Sn3GeO5 in P21, electrons
functional: r2SCAN + SOC
highest power factor over relaxation time (300 K): 8.6 ×10¹⁰ W/(m K² s)
highest power factor over relaxation time (600 K): 25 ×10¹⁰ W/(m K² s)
highest power factor over relaxation time (900 K): 41 ×10¹⁰ W/(m K² s)

Sn3Cu5Ni4 in P3m1, (11-20) plane strained biaxially by +0.5%
functional: PET-OMat-S (machine-learned potential)
energy relative to the unstrained cell: 0.425 meV/atom
mean in-plane stress, positive in tension: 1.012 GPa

Co2ZrSc in P4/mmm
functional: DFT-r2SCAN
unscreened plasma energy of free electrons: 4.98 eV
least unscreened plasma energy over polarisations: 4.92 eV
lowest plasmon: 14.35 eV
sunlight absorbed by an opaque piece: 50 %
daylight through a 10 nm film: 23 %
width of hyperbolic range: 0.00 eV

Ca2Ga2SiO8H2 in I-42m
functional: DFT-r2SCAN
static dielectric constant: 8